Calculated properties

1. manganese aluminum germanide (Cm): r2SCAN elastic stiffness C11 189 GPa, elastic stiffness C12 58.4 GPa, elastic stiffness C13 5.7 GPa, elastic stiffness C22 150 GPa, elastic stiffness C23 75.3 GPa, elastic stiffness C33 138 GPa